Q: What does DFT-r2SCAN give for Zn3Al13 in Amm2?
A: The distance to the convex hull is 27 meV atom⁻¹, the atomisation energy per atom is 3.17 eV per atom, the Fermi-level density of states is 0.32 per eV per atom, the Sommerfeld parameter γ from the bare DOS at E_F is 12.2 mJ/(mol K²) and the ρ is 3.61 g/cm3.

Task: estimate the DFT-r2SCAN result for La4AgGa in P4/mcc.
Answer: distance to the convex hull 68 meV atom⁻¹, atomisation energy per atom 3.85 eV per atom, Fermi-level density of states 1.12 per eV per atom, Sommerfeld parameter γ from the bare DOS at E_F 15.78 mJ/(mol K²) and ρ 6.78 g/cm3

Task: estimate the DFT-r2SCAN result for TiNb14In in P4/mmm.
Answer: distance to the convex hull 29 meV atom⁻¹, atomisation energy per atom 6.08 eV per atom, Fermi-level density of states 1.12 per eV per atom, Sommerfeld parameter γ from the bare DOS at E_F 42.4 mJ/(mol K²) and ρ 8.36 g/cm3

Q: What does DFT-r2SCAN give for Zr3Ir2PdZn3 in P-62m?
A: The distance to the convex hull is 11 meV atom⁻¹, the atomisation energy per atom is 5.16 eV per atom, the Fermi-level density of states is 0.63 per eV per atom, the Sommerfeld parameter γ from the bare DOS at E_F is 13.41 mJ/(mol K²), the ρ is 10.39 g/cm3 and the energy of formation including the spin-orbit interaction is -0.728 eV per atom.

Task: estimate the DFT-r2SCAN result for Y2MnB10 in Pbam.
Answer: distance to the convex hull 73 meV atom⁻¹, atomisation energy per atom 6.16 eV per atom, Fermi-level density of states 0.18 per eV per atom, Sommerfeld parameter γ from the bare DOS at E_F 5.5 mJ/(mol K²) and ρ 4.36 g/cm3

Task: estimate the r2SCAN+U result for PaNp2O6 in Immm.
Answer: distance to the convex hull 6 meV atom⁻¹, Fermi-level density of states 0.27 per eV per atom, Sommerfeld parameter γ from the bare DOS at E_F 5.76 mJ/(mol K²), ρ 10.88 g/cm3 and DOS at E_F with SOC 0.31 per eV per atom

Task: estimate the DFT-r2SCAN result for La2Ir4SnAs3 in P-4m2.
Answer: distance to the convex hull 77 meV atom⁻¹, atomisation energy per atom 5.61 eV per atom, Fermi-level density of states 0.56 per eV per atom, Sommerfeld parameter γ from the bare DOS at E_F 13.1 mJ/(mol K²), ρ 11.92 g/cm3 and energy of formation including the spin-orbit interaction -0.779 eV per atom

Task: estimate the r2SCAN+rVV10 result for KCuOsBr6 in P312.
Answer: distance to the convex hull 88 meV atom⁻¹, atomisation energy per atom 3.11 eV per atom, Fermi-level density of states 0.30 per eV per atom, Sommerfeld parameter γ from the bare DOS at E_F 6.48 mJ/(mol K²), ρ 4.78 g/cm3 and energy of formation including the spin-orbit interaction -0.611 eV per atom

Q: What does DFT-r2SCAN give for SrCaRhP in Amm2?
A: The distance to the convex hull is 90 meV atom⁻¹, the atomisation energy per atom is 4.07 eV per atom, the Fermi-level density of states is 0.19 per eV per atom, the Sommerfeld parameter γ from the bare DOS at E_F is 1.84 mJ/(mol K²) and the ρ is 4.48 g/cm3.

Task: estimate the DFT-r2SCAN result for Nb4W3Cr in P4/mmm.
Answer: distance to the convex hull 79 meV atom⁻¹, atomisation energy per atom 6.60 eV per atom, Fermi-level density of states 0.72 per eV per atom, Sommerfeld parameter γ from the bare DOS at E_F 13.68 mJ/(mol K²), ρ 12.35 g/cm3 and energy of formation including the spin-orbit interaction 0.045 eV per atom

Q: What does DFT-r2SCAN give for Sc4GeSe3 in I4/mmm?
A: The distance to the convex hull is 0.0 meV atom⁻¹, the atomisation energy per atom is 5.11 eV per atom, the Fermi-level density of states is 0.41 per eV per atom, the Sommerfeld parameter γ from the bare DOS at E_F is 7.84 mJ/(mol K²) and the ρ is 4.95 g/cm3.

Q: What does DFT-r2SCAN give for YFeCoSi2 in I-4m2?
A: The distance to the convex hull is 19 meV atom⁻¹, the atomisation energy per atom is 5.22 eV per atom, the Fermi-level density of states is 0.42 per eV per atom, the Sommerfeld parameter γ from the bare DOS at E_F is 4.95 mJ/(mol K²) and the ρ is 5.88 g/cm3.

Task: estimate the DFT-r2SCAN result for LuCuAs2 in P4/nmm.
Answer: distance to the convex hull 6 meV atom⁻¹, atomisation energy per atom 4.33 eV per atom, Fermi-level density of states 0.20 per eV per atom, Sommerfeld parameter γ from the bare DOS at E_F 1.84 mJ/(mol K²) and ρ 9.01 g/cm3

Q: What does DFT-r2SCAN give for Y2Pt2Ga in Immm?
A: The distance to the convex hull is 77 meV atom⁻¹, the atomisation energy per atom is 5.67 eV per atom, the Fermi-level density of states is 0.50 per eV per atom, the Sommerfeld parameter γ from the bare DOS at E_F is 5.85 mJ/(mol K²), the ρ is 10.26 g/cm3 and the energy of formation including the spin-orbit interaction is -1.170 eV per atom.

Task: estimate the DFT-r2SCAN result for CaPtIn in P-62m.
Answer: distance to the convex hull 15 meV atom⁻¹, atomisation energy per atom 4.32 eV per atom, Fermi-level density of states 0.47 per eV per atom, Sommerfeld parameter γ from the bare DOS at E_F 3.30 mJ/(mol K²), ρ 8.70 g/cm3 and energy of formation including the spin-orbit interaction -0.899 eV per atom

Q: What does DFT-r2SCAN give for YVRu2 in P4/mmm?
A: The distance to the convex hull is 84 meV atom⁻¹, the atomisation energy per atom is 5.61 eV per atom, the Fermi-level density of states is 0.65 per eV per atom, the Sommerfeld parameter γ from the bare DOS at E_F is 6.12 mJ/(mol K²) and the ρ is 8.69 g/cm3.

Task: estimate the DFT-r2SCAN result for HfSi in Cmcm.
Answer: distance to the convex hull 0.0 meV atom⁻¹, atomisation energy per atom 6.37 eV per atom, Fermi-level density of states 0.22 per eV per atom, Sommerfeld parameter γ from the bare DOS at E_F 1.04 mJ/(mol K²), ρ 10.17 g/cm3 and energy of formation including the spin-orbit interaction -0.859 eV per atom
Experiment gives HfSi (FeB type, Pnma) a density of 10.27 g/cm³. Experiment gives HfSi (Pnma) a formation enthalpy of -34 kcal/mol (298 K, listed as formation energy).

Task: estimate the DFT-r2SCAN result for Ca8IrPt2 in Cm.
Answer: distance to the convex hull 82 meV atom⁻¹, atomisation energy per atom 3.70 eV per atom, Fermi-level density of states 0.42 per eV per atom, Sommerfeld parameter γ from the bare DOS at E_F 10.9 mJ/(mol K²), ρ 4.61 g/cm3 and energy of formation including the spin-orbit interaction -0.477 eV per atom

Q: What does DFT-r2SCAN give for La3Ag7Si4 in C2/m?
A: The distance to the convex hull is 85 meV atom⁻¹, the atomisation energy per atom is 3.98 eV per atom, the Fermi-level density of states is 0.31 per eV per atom, the Sommerfeld parameter γ from the bare DOS at E_F is 10.4 mJ/(mol K²) and the ρ is 7.40 g/cm3.

Q: What does DFT-r2SCAN give for TaNbW2B4 in Pmm2?
A: The distance to the convex hull is 0.0 meV atom⁻¹, the atomisation energy per atom is 7.52 eV per atom, the Fermi-level density of states is 0.35 per eV per atom, the Sommerfeld parameter γ from the bare DOS at E_F is 6.56 mJ/(mol K²), the ρ is 13.17 g/cm3 and the energy of formation including the spin-orbit interaction is -0.629 eV per atom.

Q: What does DFT-r2SCAN give for CaMg4Sn5 in P4/mmm?
A: The distance to the convex hull is 156 meV atom⁻¹, the atomisation energy per atom is 2.69 eV per atom, the Fermi-level density of states is 0.45 per eV per atom, the Sommerfeld parameter γ from the bare DOS at E_F is 10.6 mJ/(mol K²), the ρ is 4.91 g/cm3 and the energy of formation including the spin-orbit interaction is -0.164 eV per atom.

Q: What does r2SCAN+rVV10 give for Tl2Ag2Se3S in C2?
A: The distance to the convex hull is 29 meV atom⁻¹, the atomisation energy per atom is 2.99 eV per atom, the Fermi-level density of states is 0.006 per eV per atom, the Sommerfeld parameter γ from the bare DOS at E_F is 0.104 mJ/(mol K²), the ρ is 6.72 g/cm3 and the energy of formation including the spin-orbit interaction is -0.205 eV per atom.

Q: What does DFT-r2SCAN give for filled skutterudite LaCo4P12?
A: The distance to the convex hull is 103 meV atom⁻¹, the atomisation energy per atom is 4.30 eV per atom, the Fermi-level density of states is 0.51 per eV per atom, the Sommerfeld parameter γ from the bare DOS at E_F is 20.2 mJ/(mol K²) and the ρ is 5.22 g/cm3.

Task: estimate the DFT-r2SCAN result for Y3Mg3IrCuAu in P-6.
Answer: distance to the convex hull 0.0 meV atom⁻¹, atomisation energy per atom 4.12 eV per atom, Fermi-level density of states 0.87 per eV per atom, Sommerfeld parameter γ from the bare DOS at E_F 18.45 mJ/(mol K²), ρ 6.80 g/cm3 and energy of formation including the spin-orbit interaction -0.574 eV per atom